Crystal, Symmetry, Method, Result
Hf₂Nb₂CN, No. 156, PBEsol, unit cell volume 86.84 Å³; number of atoms in the cell 6; volume per atom 14.47 Å³
pseudocubic Si3P4, P-43m, r2SCAN, unit cell volume (Z = 1) 130.8 Å³